Computed values

Calculations on AuCo3 [No. 49] with r2SCAN meta-GGA yield a calculated E_g of 0.00 eV. Calculations on TlRu2Th2 [No. 65] with r2SCAN meta-GGA yield an EFG V_zz (Th) of -16.7 ×10²¹ V/m², a thorium electric field gradient (EFG) asymmetry parameter of 0.49, an absolute value of the nuclear quadrupole coupling constant of thorium of 1253 MHz, a max. NQR freq. (Th) of 360 MHz, an EFG V_zz (Ru) of -13.1 ×10²¹ V/m² and a ruthenium electric field gradient (EFG) asymmetry parameter of 0.24.